Computed values

PBEsol gives As4Ca3P2Sr3 in P-62m, #189 a unit cell volume of 323.2 Å³ and a number of formula units Z of 1. r²SCAN+rVV10 gives La3LuO6 in Cm, #8 a unit cell volume (20 atoms) of 307.2 Å³.